We ran r2SCAN+U+rVV10 on RbTl2CrCl6 (P21/c) and found that its volume of the unit cell is 567.8 Å³ and its number of formula units Z is 2.

When NbKO3 (No. 12) is calculated with DFT-PBEsol, the unit-cell volume (Z = 4) is 312.5 Å³.

We ran DFT-r2SCAN on HfSrO3 (No. 167) and found that its volume of the conventional unit cell (hexagonal axes, 30 atoms) is 411.0 Å³.

When MoTeSe (R3m) is calculated with r2SCAN+rVV10, the unit cell volume (hexagonal axes, Z = 3) is 206.8 Å³.